Computed values

crystal, space group, method, remark, total magnetic moment [μB/formula unit]
LiNbO3-type TaLiO3, -, HSE06, -, 0.00
Tc3As7, "Cmcm, orthorhombic", r2SCAN, -, 0.00
AlInMnSe4, "I-4, tetragonal", r2SCAN, -, 0.00
MnCoTe6, "R-3, rhombohedral", r2SCAN, -, 0.00
Mg2Cd2TeSe3, C2, r²SCAN+rVV10, -, 0.00
GaBa2Si3, "P-6m2, hexagonal", PBEsol, -, 0.00
Ni2Pt, "I4/mmm, tetragonal", PBE, -, 1.65
FeCuO4, Amm2, r²SCAN+rVV10, another spin order may be lower, 2.49
Rb2LiTiSb2, Ibam, r²SCAN+rVV10, -, 0.00
CuPdEuP2, "I-4m2, tetragonal", r2SCAN, -, 6.78
BiVO4, P3221, PBE, -, 0.00
K4CdP2, R-3m, PBE, -, 0.00